Simulation summary

Formula; Symmetry; Theory; Result
AlCuSiSe4; I-4; DFT (PBE); "volume of the unit cell 326.1 Å³; number of formula units Z 2"
Mg2YB6; Cmmm; DFT (PBEsol); "volume of the conventional unit cell (Z = 2) 186.0 Å³; volume per atom 10.33 Å³"
C15 Zn2Zr; -; DFT (PBE); "volume of the unit cell 404.9 Å³; number of formula units Z 8"
NaSrTeF; P4/nmm; DFT (r2SCAN); "unit cell volume 198.2 Å³; number of formula units Z 2"
LuY2Bi3O9; P31m; SevenNet-0 (machine-learned potential); "cell volume 219.5 Å³; number of formula units Z 1; volume per atom 14.63 Å³"
ZrHfAsP; P-6m2; DFT (r2SCAN); "conventional cell volume 152.7 Å³; number of formula units Z 2"
GdCrO3; Pnma; r2SCAN+U; "unit-cell volume 223.8 Å³; number of atoms in the cell 20"
W2SiO6; R3m; DFT (r2SCAN); "volume of the conventional unit cell (hexagonal axes, 54 atoms) 714.4 Å³; volume per atom 13.23 Å³"
LiEuBi; P63/mmc; PET-OMat-S (machine-learned potential); "unit cell volume 168.9 Å³; number of formula units Z 2; volume per atom 28.14 Å³"
SnAuAgTe3; P2_1/m; r2SCAN+rVV10; "unit cell volume 319.3 Å³; number of formula units Z 2"
Al2GaN3; P3m1; MACE-MPA-0 (machine-learned potential); "unit-cell volume 65.97 Å³; number of atoms in the cell 6"
Zr3Be5Zn; Cm; DFT (r2SCAN); "unit cell volume 256.1 Å³; number of formula units Z 2"